Computed values

In₀.₆₂₅Ga₀.₃₇₅Se (space group P6₃/mmc), random alloy by r2SCAN+rVV10 → average first-neighbour In–In interatomic distance 2.76 Å, mean nearest-neighbour In–Ga distance 2.62 Å, mean nearest-neighbour In–Se distance 2.64 Å, average first-neighbour Ga–Ga interatomic distance 2.48 Å, mean nearest-neighbour Ga–Se distance 2.47 Å